DFT results

[hybrid DFT (HSE06)] Cd5Mg2STe6 [Cm, monoclinic]: conventional cell volume = 929.2 Å³, number of atoms in the cell = 28